Calculated properties

Compound, Symmetry, Method, Result
FeSi2, P4/mmm, GGA-PBEsol, unit cell volume 37.00 Å³; number of atoms in the cell 3; volume per atom 12.33 Å³
intermetallic SrPtAg4, No. 187, TM, unit cell volume (6 atoms) 121.9 Å³
CH3Cl, No. 36, optB88-vdW, cell volume V 227.9 Å³; number of formula units Z 4; volume per atom 11.40 Å³
strontium magnesium lead oxide (SrMg5Pb2O), No. 8, MACE-MPA-0 (machine-learned potential), unit cell volume 407.4 Å³; number of formula units Z 2; volume per atom 22.63 Å³
lithium titanium phosphide (Li5TiP3), No. 44, r2SCAN meta-GGA, volume of the conventional unit cell 301.7 Å³; number of formula units Z 2
strontium ruthenium tantalum oxide (Sr2RuTaO6), No. 123, GGA-PBEsol, conventional cell volume 125.8 Å³; number of atoms in the cell 10
B8 BaO, -, PET-OMAD-S (machine-learned potential), unit-cell volume 80.59 Å³; number of formula units Z 2
Ge7Sn, No. 8, GGA-PBEsol, unit-cell volume (16 atoms) 388.0 Å³
strontium lead sulfide (SrPb3S4), No. 166, SevenNet-0 (machine-learned potential), "unit-cell volume (hexagonal axes, Z = 3) 657.1 Å³"
La2PdSiO6, P21/c, r2SCAN meta-GGA, unit cell volume (Z = 4) 553.2 Å³
In3GaSbP3, No. 160, GGA-PBE, volume of the unit cell (hexagonal axes) 654.3 Å³; number of atoms in the cell 24
GeBr2, No. 164, r2SCAN+rVV10, unit cell volume 87.17 Å³; number of atoms in the cell 3; volume per atom 29.06 Å³
intermetallic VCuAu2, No. 123, r2SCAN meta-GGA, unit cell volume 61.00 Å³; number of formula units Z 1
nickel bromide (NiBr2), No. 14, r2SCAN+rVV10, cell volume (Z = 2) 141.3 Å³
TaRh2B2, Imm2, r2SCAN meta-GGA, volume of the unit cell 112.5 Å³; number of atoms in the cell 10
intermetallic Zr2FeRh, No. 123, r2SCAN meta-GGA, unit cell volume (4 atoms) 68.44 Å³